crystal  space group  functional  remark  result
rhombohedral In3GaYN5  R3m, no. 160  PET-OMat-S (machine-learned potential)  -  unit-cell volume (hexagonal axes) 471.9 Å³; number of atoms in the cell 30; volume per atom 15.73 Å³
Pd3CuGa4  R3  r2SCAN  -  unit cell volume (hexagonal axes, 24 atoms) 347.3 Å³; volume per atom 14.47 Å³
hexagonal Th7Co3  P6_3mc, no. 186  r2SCAN  -  unit cell volume 505.2 Å³; number of formula units Z 2
face-centered cubic Pd  -  r2SCAN  -  unit cell volume (4 atoms) 59.73 Å³
NaCl-type BaS  -  PBEsol  -  volume of the conventional unit cell (8 atoms) 255.1 Å³
trigonal Cu2In3  P-3m1, no. 164  r2SCAN  -  cell volume V 96.26 Å³; number of formula units Z 1; volume per atom 19.25 Å³
orthorhombic Na2Sb2O3Se  Imm2, no. 44  PBE+D3(BJ)  doubtful: the cell isn't fully relaxed  volume of the conventional unit cell (Z = 2) 307.5 Å³
CoW2Ge3Si3  I4mm  optB88-vdW  -  unit-cell volume (Z = 2) 257.2 Å³; volume per atom 14.29 Å³
orthorhombic HfZr5GaSb2  Amm2, no. 38  PBEsol  -  unit cell volume 381.6 Å³; number of formula units Z 2
orthorhombic Ba2CeO4  Pbam, no. 55  r2SCAN  -  cell volume V (14 atoms) 259.7 Å³
MgAg2SiS4  Pmn21  PET-OMAD-S (machine-learned potential)  -  volume of the unit cell 336.4 Å³; number of formula units Z 2; volume per atom 21.03 Å³
Pt4Ni5  C2/m  SevenNet-l3i5 (machine-learned potential)  -  unit cell volume 237.5 Å³; number of formula units Z 2